Calculated properties

- Y3InN (Pm-3m): MACE-MPA-0 (machine-learned potential) v_L (polycrystal) 5.272 km s⁻¹, v_t (polycrystal) 3.163 km s⁻¹, Debye temperature from elastic constants 368.3 K
- Y₂SnSe₄ (C2/m, monoclinic), at 300 kelvin: r2SCAN+rVV10 phonon frequency below which 50% of the heat is carried 35 1/cm, phonon frequency below which 90% of the heat is carried 127 1/cm
- Si₀.₅₉La₀.₂₁Al₀.₂O₀.₅₈₄N₀.₈₀₇ glass: r2SCAN (remark: a learned potential made the glass) static relative permittivity 12.526
- Sc₂ZrIr₃ (P4/mmm, tetragonal): r2SCAN bare Drude plasma energy 5.19 eV, unscreened plasma energy (minimum over polarisation directions) 3.70 eV, lowest plasmon energy 13.21 eV, plasmonic FOM (−Re ε/Im ε) at 633 nm 0.29, solar absorptivity of the opaque material 40 %, light transmittance τ_v of a 10 nm layer 30 %
- C₂₄H₂₈B₂CaN₁₆O₂ (P1̄, triclinic): r2SCAN+rVV10 modulus of rigidity 6.3 GPa, elastic modulus (E) 16.4 GPa, negative ratio of transverse to axial strain 0.31, crystal density 1.43 g/cm^3, K 12.9 GPa, universal anisotropy 2.7
- Cs₂In₆Ge₃Te₁₄ (P3̄m1, trigonal): r2SCAN+rVV10 effective mass of holes in the a–b plane 0.80 m_e, hole mass parallel to the c-axis 2.5 m_e
- VCo3P3 (Pbam), no spin: r2SCAN+rVV10 crystal density 6.40 g/cm^3, atomization energy per atom 4.90 eV per atom, electronic density of states at the Fermi level N(E_F) 0.887 per eV per atom
- AgGa2 (P-3m1): r2SCAN ⟨q_Bader⟩(Ag) -0.19 e, ⟨q_Bader⟩(Ga) 0.09 e
- MnFeNiSi (F4̄3m, cubic): r2SCAN site-projected magnetic moment of Mn 3.19 μ_B, site-projected magnetic moment of Fe 1.26 μ_B, site-projected magnetic moment of Ni 0.64 μ_B, site-projected magnetic moment of Si -0.04 μ_B
- KAgMgS2 (P2/c): r2SCAN+rVV10 V_zz at the Mg nucleus 1.22 ×10²¹ V/m², EFG asymmetry (Mg) 0.03, unsigned quadrupole coupling constant (QCC) of Mg 5.87 MHz, Mg NQR frequency ν_NQR (highest line) 1.76 MHz, V_zz at the S nucleus 5.21 ×10²¹ V/m², EFG asymmetry (S) 0.34
- TiB₂(101̄1)/Tm₂O₃(110): r2SCAN+rVV10 shortest interatomic distance across the interface 1.52 Å, interface dipole potential 2.38 eV
- VMo (Fd3̄m, cubic): PBEsol volume per atom 14.1 Å^3/atom
- Sr₂HgO₂I₂ (C2/m, monoclinic): HSE06 calculated energy band gap 3.85 eV
- C₄H₁₀I₃NOPb (P2₁2₁2₁, orthorhombic): HSE06 calculated energy band gap 3.83 eV
- La₃CoIn (Pm3̄m, cubic): r2SCAN first-neighbor distance r(La–Co) 2.65 Å, first-neighbor distance r(La–In) 3.75 Å
- Sr₂Pt₄In₃Bi (P4̄m2, tetragonal): r2SCAN n(Bi 6s) per atom summed over filled states 1.7, normalized first moment of the occupied Bi 6s projected density of states about E_F -11.39 eV, n(Bi 6p) per atom summed over filled states 3.4, normalized first moment of the occupied Bi 6p projected density of states about E_F -3.56 eV
- BaBi₅ (Cmmm, orthorhombic): r2SCAN+rVV10 spectral width of the hyperbolic regime 0.00 eV, average imaginary part of the interband relative permittivity (800–2500 nm) 52
- Ca2PtAu3Al4 (P-4m2): r2SCAN K_0 92 GPa
- MnSb₂O₆Te (C2/c, monoclinic): HSE06 calculated direct band gap 3.25 eV, calculated band gap in the presence of spin-orbit coupling 3.20 eV
- matlockite-type BiOCl(001) covered by Co(0001): r2SCAN+rVV10 with HSE06 band edges electron barrier height -0.07 eV
- Ti₃PO₂ (P3̄m1, trigonal): r2SCAN ρλ product along the least favorable axis 23.0 ×10⁻¹⁶ Ω m²
- C₂₆H₁₂S₈ (P1̄, triclinic), under 2 GPa pressure: rVV10 (remark: doubtful) hole effective mass m_h* harmonically averaged over directions 0.827 m_e
- Zr₃PbO (Cmcm, orthorhombic): r2SCAN ⟨q_Bader⟩(Zr) 1.07 e, ⟨q_Bader⟩(Pb) -1.70 e, ⟨q_Bader⟩(O) -1.50 e
- K₂Mg(CO₃)₂ (R3̄m, rhombohedral): r2SCAN+SOC r2SCAN band gap with spin-orbit coupling 4.90 eV
- crystalline Rh₃Zr electrode on amorphous Al₂O₃, with 2 O/nm² at the interface: r2SCAN with HSE06 band edges (remark: a learned potential made the glass; doubtful) hole barrier height 3.918 eV
- U₂ClF₆ (C2/m, monoclinic): r2SCAN+U E_hull 28 meV per atom, crystal density 7.21 g/cm^3
- Ba₂Zn₂Al (010) (C2/m, monoclinic), 7.4 Å thin film: r2SCAN work function φ 1.85 eV
- cubic Laves phase CaPt₂: r2SCAN lowest q = 0 optical phonon frequency ν_opt (minus sign if imaginary) 71.29 1/cm
- In(001)/Sr₂Nb₅O₉(001): r2SCAN+rVV10 ideal work of separation 0.890 J/m2, shortest interatomic distance across the interface 3.30 Å, contact potential difference 2.31 eV
- C₁₀H₂₂Cl₂N₂O₄ (P1̄, triclinic): r2SCAN+rVV10 first-neighbor distance r(H–N) 1.03 Å, first-neighbor distance r(C–H) 1.09 Å, first-neighbor distance r(C–O) 1.25 Å, first-neighbor distance r(C–Cl) 1.80 Å
- Pt₂Sc₂O₇ (Fd3̄m, cubic), start: r²SCAN: G0W0 from r2SCAN energy difference between the lowest direct and fundamental quasiparticle gaps (G₀W₀, r²SCAN starting point) 0.47 eV
- MgO (Pm-3m), at 16 GPa: PBEsol m_e* 0.32 m_e